Simulation summary

With HSE06 + SOC, we obtain for Y4MgSe7 in Cm a ni(600 K) of 1.4e+14 cm⁻³ and a ni(900 K) of 1.9e+16 cm⁻³.